Simulation summary

Calculations on Pt2 Sn3 Y3 (Cmcm) with r2SCAN yield a volume of the conventional unit cell of 748.2 Å³ and a number of formula units Z of 4.
Calculations on Ge6 Si1 Sn5 (P31m) with PET-OMat-S (machine-learned potential) yield a unit cell volume (12 atoms) of 341.1 Å³ and a volume per atom of 28.43 Å³.
With r2SCAN+rVV10, we obtain for Sr2RuC18H18Br4Cl2 (P-1) a unit cell volume (Z = 1) of 536.4 Å³ and a volume per atom of 11.92 Å³.
Calculations on H3 Na2 Pd1 (Immm) with r2SCANh yield a volume of the unit cell (12 atoms) of 146.8 Å³ and a volume per atom of 12.23 Å³.
Calculations on As1 N1 O1 (Cc) with MACE-MPA-0 (machine-learned potential) yield a volume of the unit cell (12 atoms) of 193.3 Å³.
With MACE-MPA-0 (machine-learned potential), we obtain for Si1 Ta1 (Fm-3m) a cell volume V of 130.6 Å³ and a number of atoms in the cell of 8.
Calculations on Os3 W1 (P63/mmc) with r2SCAN+rVV10 yield a unit-cell volume of 114.7 Å³ and a number of formula units Z of 2.
With r2SCAN, we obtain for K7 O4 Rb1 (Imm2) a volume of the conventional unit cell of 630.3 Å³ and a number of formula units Z of 2.
Calculations on N2 O1 V6 (P-31m) with r2SCAN+rVV10 yield a unit-cell volume of 93.71 Å³ and a number of formula units Z of 1.
Calculations on alpha-copper indium selenide with PET-MAD-S 1.6 (machine-learned potential) yield a volume of the unit cell of 393.4 Å³, a number of atoms in the cell of 16 and a volume per atom of 24.59 Å³.
Calculations on β-PbO (Pbcm) with revPBE+D3(BJ) yield a unit cell volume of 153.3 Å³, a number of formula units Z of 4 and a volume per atom of 19.17 Å³.
Calculations on Al3 Mn1 (Fmmm) with PBEsol yield a cell volume V of 220.2 Å³ and a number of formula units Z of 4.
Calculations on C1 Si3 (P31m) with PBEsol yield a volume of the unit cell of 176.1 Å³ and a number of atoms in the cell of 12.
Calculations on Hg2 Sn1 Te5 Zn2 (R3m) with PET-MAD-S 1.6 (machine-learned potential) yield a unit cell volume (hexagonal axes) of 1026 Å³ and a number of formula units Z of 3.
Calculations on Rh8Au (I4/mmm) with PBEsol yield a cell volume (18 atoms) of 249.8 Å³.
With PBEsol, we obtain for Nd1 O3 V1 (Pm-3m) a unit cell volume (5 atoms) of 55.03 Å³.